Computed values

Q: What does LDA give for SnSi$_3$ in P3m1, No. 156?
A: The unit cell volume is 91.19 Å³ and the number of formula units Z is 1.